orthorhombic Sc4 Se2 Te1 [Cmcm] by r2SCAN+rVV10 -> ρ 5.02 g cm⁻³, signed distance to the hull of all other phases (positive above) 74 meV per atom, cohesive energy per atom 4.94 eV per atom, total DOS at the Fermi energy 0.50 per eV per atom